Calculated properties

V₂PdC (#194) | r2SCAN+DMFT at 600 K with a fixed double counting, paramagnetic | paramagnetic DMFT band gap 0.0 eV | mass renormalisation factor within DMFT 1.20 | Sommerfeld constant per formula unit calculated within DMFT 9.5 mJ/(mol K²) | largest unscreened (instantaneous) local moment along one axis within DMFT 1.78 μB | largest long-time local moment (z component, paramagnetic DMFT) 0.19 μB
Fe₇Co₃Al₁₀ (#10) | r2SCAN+DMFT at 600 K with a fixed double counting, paramagnetic | paramagnetic DMFT band gap 0.0 eV | largest unscreened (instantaneous) local moment along one axis within DMFT 1.96 μB | largest long-time local moment (z component, paramagnetic DMFT) 1.33 μB
TiGa₆ (#194) | r2SCAN+DMFT at 600 K with a fixed double counting, paramagnetic | paramagnetic DMFT band gap 0.0 eV | mass renormalisation factor within DMFT 1.06 | Sommerfeld constant per formula unit calculated within DMFT 8.2 mJ/(mol K²) | largest unscreened (instantaneous) local moment along one axis within DMFT 1.61 μB | largest long-time local moment (z component, paramagnetic DMFT) 0.09 μB
MnCoAl₂ (#139), double counting: fixed, bands: pbesol, kelvin: 600 | PBEsol+DMFT at 600 K with a fixed double counting, paramagnetic | paramagnetic DMFT band gap 0.0 eV | long-time local moment from DMFT 2.37 μB | equal-time local moment from DMFT 2.77 μB
fayalite (iron orthosilicate), u: 10.0, double counting: following, bands: pbesol, kelvin: 600 | PBEsol+DMFT at 600 K with U = 10 eV, paramagnetic | paramagnetic DMFT band gap 4.0 eV | largest long-time local moment (z component, paramagnetic DMFT) 3.90 μB | largest unscreened (instantaneous) local moment along one axis within DMFT 3.92 μB
TiV₂C₃ (#12) | PBEsol+DMFT at 600 K with a fixed double counting, paramagnetic | paramagnetic DMFT band gap 0.0 eV | mass renormalisation factor within DMFT 1.17 | Sommerfeld constant per formula unit calculated within DMFT 8.0 mJ/(mol K²) | largest unscreened (instantaneous) local moment along one axis within DMFT 1.73 μB | largest long-time local moment (z component, paramagnetic DMFT) 0.13 μB
C14 Laves phase LuRu₂, double counting: fixed, kelvin: 600 | PBEsol+DMFT at 600 K with a fixed double counting, paramagnetic | paramagnetic DMFT band gap 0.0 eV | mass renormalisation factor within DMFT 1.20 | Sommerfeld constant per formula unit calculated within DMFT 10.1 mJ/(mol K²) | largest long-time local moment (z component, paramagnetic DMFT) 0.20 μB | largest unscreened (instantaneous) local moment along one axis within DMFT 1.56 μB [experiment: LuRu2 (C14, P63/mmc): band gap = 0 eV (a metal, no gap)]
MnTa₇Nb₈S₈ (#99), double counting: fixed, bands: pbesol, kelvin: 600 | PBEsol+DMFT at 600 K with a fixed double counting, paramagnetic | paramagnetic DMFT band gap 0.0 eV | largest long-time local moment (z component, paramagnetic DMFT) 1.97 μB | largest unscreened (instantaneous) local moment along one axis within DMFT 2.68 μB